Computed values

Task: estimate the optB88-vdW result for δ′-niobium(III) nitride [P63/mmc].
Answer: volume of the unit cell 43.11 Å³ and number of formula units Z 2

Task: estimate the MACE-MPA-0 (machine-learned potential) result for IrCo2 [I4/mcm].
Answer: cell volume V (12 atoms) 161.5 Å³

Task: estimate the PBEsol result for In2PAs [Cm].
Answer: conventional cell volume 427.7 Å³ and number of atoms in the cell 16

Q: What does SevenNet-l3i5 (machine-learned potential) give for LaBiAl2O6 [R32]?
A: The volume of the unit cell (hexagonal axes, 30 atoms) is 332.7 Å³.

Task: estimate the MACE-MPA-0 (machine-learned potential) result for Y2Si2Se7 [C2/m].
Answer: volume of the conventional unit cell 645.7 Å³ and number of atoms in the cell 22

Q: What does PBE give for AgPb3 [Pm-3m]?
A: The unit cell volume (4 atoms) is 113.5 Å³.

Task: estimate the LDA result for zinc-blende SnGe.
Answer: unit-cell volume (8 atoms) 222.4 Å³ and volume per atom 27.81 Å³

Task: estimate the vdW-DF result for La3Y3Zn3AlGa2 [Imm2].
Answer: volume of the unit cell (Z = 2) 627.7 Å³

Task: estimate the r2SCAN+rVV10 result for Pt5RhSe12 [C2/m].
Answer: unit cell volume (Z = 2) 763.2 Å³ and volume per atom 21.20 Å³

Q: What does HSE06 give for Ga10Sn2O19 [Cmc21]?
A: The volume of the conventional unit cell is 1601 Å³ and the number of formula units Z is 4.

Task: estimate the HSE06 result for Na4AuCl3 [Pm-3m].
Answer: cell volume 194.7 Å³ and number of formula units Z 1

Task: estimate the r2SCAN result for La2Ni2Ge3 [Cmcm].
Answer: unit cell volume 551.0 Å³ and number of formula units Z 4

Task: estimate the r2SCAN+D3(BJ)-ATM result for YCuOSe [P4/nmm].
Answer: unit cell volume 129.2 Å³ and number of atoms in the cell 8

Task: estimate the r2SCAN+rVV10 result for GaInN2 [P-62m].
Answer: unit cell volume 203.0 Å³ and number of formula units Z 3

Task: estimate the r2SCAN result for TlAcS4 [P4/nbm].
Answer: cell volume 322.6 Å³ and number of atoms in the cell 12

Task: estimate the PET-OMat-S (machine-learned potential) result for ZrIr4Hg [F-43m].
Answer: volume of the conventional unit cell 411.6 Å³, number of atoms in the cell 24 and volume per atom 17.15 Å³

Task: estimate the r2SCAN result for Hf4Nb2C3P3 [C2/c].
Answer: unit-cell volume (Z = 4) 699.4 Å³

Task: estimate the r2SCAN result for Ti3NbAl2 [P-3m1].
Answer: volume of the conventional unit cell 99.36 Å³ and number of formula units Z 1

Q: What does non-SCC DFTB (tight binding) give for 51R-SiC [R3m]?
A: The volume of the unit cell (hexagonal axes, 102 atoms) is 1075 Å³ and the volume per atom is 10.54 Å³.

Task: estimate the r2SCAN+rVV10 result for C3H5LiO4 [P21/c].
Answer: volume of the conventional unit cell 472.2 Å³ and number of atoms in the cell 52

Q: What does PET-OMat-S (machine-learned potential) give for NaTlO [P63mc]?
A: The unit-cell volume (Z = 2) is 127.2 Å³.

Q: What does SCAN give for Nb2CN [P4/mmm]?
A: The cell volume V is 44.67 Å³ and the number of formula units Z is 1.

Q: What does PBEsol give for cementite-type Cr3C?
A: The cell volume V is 150.9 Å³, the number of formula units Z is 4 and the volume per atom is 9.430 Å³.

Q: What does HSE06+D3(BJ) give for Zr2PbAsTe2 [P-4m2]?
A: The cell volume V is 134.5 Å³ and the number of formula units Z is 1.

Task: estimate the MACE-MPA-0 (machine-learned potential) result for CoMn3B2 [Fmm2].
Answer: volume of the conventional unit cell 207.5 Å³ and number of atoms in the cell 24

Task: estimate the PBEsol result for barium zinc oxide [P3121].
Answer: volume of the unit cell (12 atoms) 201.1 Å³

Task: estimate the PBE result for SrCa2F6 [P-3m1].
Answer: conventional cell volume 134.8 Å³, number of atoms in the cell 9 and volume per atom 14.97 Å³

Q: What does r2SCAN+D3(BJ)-ATM give for TiPtSe4 [P-3m1]?
A: The unit cell volume is 132.6 Å³ and the number of atoms in the cell is 6.

Task: estimate the r2SCAN result for Ca2Co17 [R-3m].
Answer: volume of the unit cell (hexagonal axes, 57 atoms) 723.9 Å³ and volume per atom 12.70 Å³

Task: estimate the MS0 result for calcium boride [Pm-3m].
Answer: volume of the unit cell (7 atoms) 70.79 Å³ and volume per atom 10.11 Å³

Q: What does r2SCAN give for RhNiCu5 [Cm]?
A: The conventional cell volume (Z = 2) is 163.8 Å³.

Q: What does PBEsol give for LiTiRhSn [F-43m]?
A: The volume of the conventional unit cell (16 atoms) is 241.1 Å³.